Task: estimate the MACE-MPA-0 (machine-learned potential) result for PbSrZrSnO6 (space group #123).
Answer: cell volume V 287.8 Å³ and number of formula units Z 2